When Nb-site Ga in glassy niobium-oxygen (28.6 at.% Nb and 71.4 at.% O) (site-to-site average) is calculated with HSE06 (remark: this method failed its lab check; a learned potential made the glass; the carrier often lies away from the defect), the (-2/-3) CTL above the VBM is 4.01 eV, the (-2/-3) CTL below the CBM is 0.30 eV, the (-3/-4) CTL above the VBM is 4.21 eV and the (-3/-4) CTL below the CBM is 0.10 eV.